Computed values

According to WC, a LiCoF4(010) slab in P21/c, #14 (9.6 Å film) (remark: not the ground state) has a surface ionization energy of 7.56 eV. According to r²SCAN, of the electrons alone, at long wavelengths, Rb2ZrAs2 in I-42d, #122 has a birefringence Δn of 0.159 and a RI of 2.798.